monoclinic CdAg2SiTeSe3 in Cm
functional: r²SCAN + SOC
remark: The undoped crystal's own electrons and holes change the coefficient by 10 μV/K or more up to 10¹⁸ per cm³ at 600 K and up to 10¹⁹ at 900 K, and the second set's often at heavier doping and lower temperature too. Those values, of which some even have their sign reversed, hang on the gap, and on giving electrons and holes the same relaxation time. r2SCAN usually makes a gap too narrow. HSE06 gives these bands a gap of 1.20 eV
relaxation-time-normalized electrical conductivity of the undoped crystal along its most conductive axis at 600 K: 0.0095 ×10¹⁸ per Ω m s
relaxation-time-normalized electrical conductivity of the undoped crystal along its most conductive axis at 900 K: 0.15 ×10¹⁸ per Ω m s
σ/τ (no doping, second principal direction, T = 600 K): 0.0071 ×10¹⁸ per Ω m s
σ/τ (no doping, second principal direction, T = 900 K): 0.11 ×10¹⁸ per Ω m s
smallest eigenvalue of the σ/τ tensor at zero doping and 600 K: 0.0064 ×10¹⁸ per Ω m s
smallest eigenvalue of the σ/τ tensor at zero doping and 900 K: 0.10 ×10¹⁸ per Ω m s

tetragonal Zn2CdMgO4 in I-42m
functional: r²SCAN + SOC
relaxation-time-normalized electrical conductivity of the undoped crystal parallel to the a axis at 900 K: 0.0025 ×10¹⁸ per Ω m s
c-axis electrical conductivity per relaxation time σ/τ of the undoped material at 900 K: 0.0025 ×10¹⁸ per Ω m s

monoclinic FeGeSe in P2_1/c
functional: r²SCAN + SOC
remark: The undoped crystal's own electrons and holes change the coefficient by 10 μV/K or more up to 10²⁰ per cm³ at 600 K and up to 10²⁰ at 900 K, and the second set's often at heavier doping and lower temperature too. Those values, of which some even have their sign reversed, hang on the gap, and on giving electrons and holes the same relaxation time. r2SCAN usually makes a gap too narrow
ratio of electrical conductivity to relaxation time at 300 K without doping: 0.00040 ×10¹⁸ per Ω m s
ratio of electrical conductivity to relaxation time at 600 K without doping: 0.13 ×10¹⁸ per Ω m s
ratio of electrical conductivity to relaxation time at 900 K without doping: 1.0 ×10¹⁸ per Ω m s

hexagonal TlMgSm in P-62m
functional: r²SCAN + SOC
remark: The undoped crystal's own electrons and holes change the coefficient by 10 μV/K or more up to 10²⁰ per cm³ at 300 K, up to 10²⁰ at 600 K and up to 10²¹ at 900 K, and the second set's often at heavier doping and lower temperature too. Those values, of which some even have their sign reversed, hang on the overlap, and on giving electrons and holes the same relaxation time. r2SCAN can close a real gap. In the DFT code and without spin-orbit coupling, HSE06 gives these bands no gap
ratio of electrical conductivity to relaxation time at 300 K without doping: 20 ×10¹⁸ per Ω m s
ratio of electrical conductivity to relaxation time at 600 K without doping: 23 ×10¹⁸ per Ω m s
ratio of electrical conductivity to relaxation time at 900 K without doping: 28 ×10¹⁸ per Ω m s